{"formula": "Ge2SbAuTe5", "sg": "P3m1", "xc": "PBEsol", "cell volume (Z = 1) [Å³]": 237.5}
{"formula": "Pt5Al", "sg": "P-62m", "xc": "PBEsol", "cell volume V [Å³]": 89.02, "number of atoms in the cell": 6, "volume per atom [Å³]": 14.84}
{"formula": "C6H11NO5", "sg": "P1", "xc": "rVV10", "volume of the unit cell (Z = 1) [Å³]": 185.7}
{"formula": "TiSiO4", "sg": "F-43m", "xc": "PET-OMat-S (machine-learned potential)", "unit cell volume (24 atoms) [Å³]": 503.4}
{"formula": "rock-salt LaSb", "xc": "r2SCANh", "unit cell volume (Z = 4) [Å³]": 282.0}
{"formula": "PbCd4Se5", "sg": "Imm2", "xc": "PBE", "volume of the unit cell (20 atoms) [Å³]": 635.6}
{"formula": "KReCl6", "sg": "Fm-3m", "xc": "PBEsol", "cell volume V [Å³]": 1254, "number of atoms in the cell": 32, "volume per atom [Å³]": 39.20}
{"formula": "GdCd4O(BO3)3", "sg": "Cm", "xc": "r2SCAN+D3", "conventional cell volume (36 atoms) [Å³]": 428.8}
{"formula": "C10H12N2Se4", "sg": "P-1", "xc": "rVV10", "volume of the conventional unit cell [Å³]": 334.2, "number of formula units Z": 1}
{"formula": "Sc2HfS4", "sg": "Cmmm", "xc": "rVV10", "unit cell volume [Å³]": 280.5, "number of atoms in the cell": 14}
{"formula": "TiIrCu", "sg": "Cmcm", "xc": "PET-OMAD-S (machine-learned potential)", "volume of the conventional unit cell (Z = 4) [Å³]": 170.0}
{"formula": "Na2CuSbS4", "sg": "Fmm2", "xc": "PET-OMat-S (machine-learned potential)", "volume of the unit cell (32 atoms) [Å³]": 800.4}
{"formula": "hexagonal USi2", "xc": "PET-OMat-S (machine-learned potential)", "volume of the unit cell [Å³]": 53.57, "number of atoms in the cell": 3, "volume per atom [Å³]": 17.86}
{"formula": "LaIr3GeSi", "sg": "P6/mmm", "xc": "PBEsol", "volume of the unit cell [Å³]": 204.0, "number of atoms in the cell": 12}
{"formula": "IrPt", "sg": "R-3m", "xc": "LDA", "unit-cell volume (hexagonal axes) [Å³]": 86.40, "number of atoms in the cell": 6, "volume per atom [Å³]": 14.40}
{"formula": "InGaAs2", "sg": "P3m1", "xc": "PBE+D3(BJ)", "volume of the conventional unit cell [Å³]": 102.8, "number of atoms in the cell": 4}
{"formula": "HfZrSe4", "sg": "C2/m", "xc": "PBE+D3(BJ)", "unit cell volume [Å³]": 290.8, "number of atoms in the cell": 12}
{"formula": "wurtzite GaN", "xc": "SevenNet-l3i5 (machine-learned potential)", "conventional cell volume (4 atoms) [Å³]": 46.91}
{"formula": "Ir6GeAs", "sg": "R-3m", "xc": "PBEsol", "cell volume (hexagonal axes) [Å³]": 353.9, "number of atoms in the cell": 24}
{"formula": "Sr3HfSn2S9", "sg": "Cmmm", "xc": "r2SCAN", "unit cell volume (30 atoms) [Å³]": 743.6, "volume per atom [Å³]": 24.79}
{"formula": "Zn3Co4N5", "sg": "I-4m2", "xc": "r2SCAN", "conventional cell volume (24 atoms) [Å³]": 267.8}
{"formula": "Cs3CoBr5", "sg": "I4/mcm", "xc": "LDA", "unit-cell volume [Å³]": 1258, "number of formula units Z": 4}
{"formula": "Mg4W3Mo2N10H2", "sg": "P63/mmc", "xc": "r2SCAN+rVV10", "volume of the conventional unit cell [Å³]": 387.7, "number of formula units Z": 2}
{"formula": "Heusler TiFe2Sn", "xc": "r2SCAN", "unit cell volume [Å³]": 214.9, "number of atoms in the cell": 16, "volume per atom [Å³]": 13.43}
{"formula": "Rh2CuIn3", "sg": "Cmmm", "xc": "HISS", "conventional cell volume (Z = 2) [Å³]": 196.8}
{"formula": "RaC2O4·H2O", "sg": "C2/m", "xc": "r2SCAN", "volume of the conventional unit cell [Å³]": 499.2, "number of atoms in the cell": 40, "volume per atom [Å³]": 12.48}
{"formula": "CdBePH", "sg": "P3m1", "xc": "PET-OMAD-S (machine-learned potential)", "unit cell volume [Å³]": 52.02, "number of formula units Z": 1}
{"formula": "SrPb2Te3", "sg": "P-3m1", "xc": "LDA", "volume of the conventional unit cell (6 atoms) [Å³]": 203.3}
{"formula": "Be2SiCN4", "sg": "Pc", "xc": "HSE06", "unit cell volume [Å³]": 114.7, "number of formula units Z": 2}
{"formula": "Sr10N4SeS3", "sg": "P1", "xc": "PBEsol", "cell volume [Å³]": 444.3, "number of formula units Z": 1}
{"formula": "AuSe2", "sg": "Pnnm", "xc": "PET-OMat-S (machine-learned potential)", "cell volume V [Å³]": 163.5, "number of atoms in the cell": 6, "volume per atom [Å³]": 27.25}
{"formula": "D024 ZrPt3", "xc": "r2SCAN", "unit cell volume (Z = 4) [Å³]": 260.5}